crystal & symmetry & functional & remark & mixing energy relative to In₅Sb₃S₃ and In₅P₃S₃ in the Pmm2 structure [meV atom⁻¹] \\
\hline
In₅Sb₂PS₃ & Pmm2, #25 & SCAN & doubtful: it includes the strain energy of another functional's geometry & 18.27 \\